Calculations on Y2NiRhO6 (P2_1/c, no. 14) (at 300 K) with r²SCAN+U yield a median heat-carrier MFP of 38 nm, a median group velocity of heat-carrying phonons of 3.1 km/s and a median heat-carrier lifetime of 8.5 ps.